1. O6 Si2 Sn1 (space group C2, monoclinic): r2SCAN mean bond length at the Si site for 4-fold coordination 1.622 Å, mean bond length at the Sn site for 4-fold coordination 1.931 Å